- Ba3Sc2O6 [I4/mmm]: r²SCAN volume of the unit cell 368.7 Å³, number of atoms in the cell 22
- Be1 Te4 Zn3 [#215]: HSE unit-cell volume 217.7 Å³, number of formula units Z 1, volume per atom 27.21 Å³
- Cd1 Ge1 Li2 Se2 Te2 [#42]: PET-OMAD-S (machine-learned potential) conventional cell volume (32 atoms) 863.3 Å³, volume per atom 26.98 Å³
- Co1 Ge1 V1 [#62]: r2SCAN+rVV10 unit cell volume 149.7 Å³, number of formula units Z 4
- Cs5F4I [C2/m]: PET-MAD-S 1.6 (machine-learned potential) volume of the unit cell (Z = 2) 673.9 Å³
- Mg1 O6 Sc2 Si1 [#148]: SevenNet-0 (machine-learned potential) volume of the conventional unit cell (hexagonal axes, Z = 3) 306.8 Å³
- Cu2Ga2Te3Se [C2]: r2SCAN+rVV10 cell volume (16 atoms) 407.8 Å³
- Ge3 La1 Ti1 [#194]: r²SCAN unit cell volume 204.3 Å³, number of atoms in the cell 10, volume per atom 20.43 Å³
- Ge1 Pb4 Si3 Sr4 [#6]: MACE-MPA-0 (machine-learned potential) unit-cell volume 348.1 Å³, number of formula units Z 1
- N6 Ta1 W5 [#8]: PET-OMat-S (machine-learned potential) volume of the unit cell (24 atoms) 251.2 Å³
- Al5 Co4 Mo1 [#123]: GGA-PBEsol unit cell volume 119.7 Å³, number of atoms in the cell 10
- rutile-type iron(II) fluoride: PET-OMat-S (machine-learned potential) unit-cell volume (Z = 2) 76.77 Å³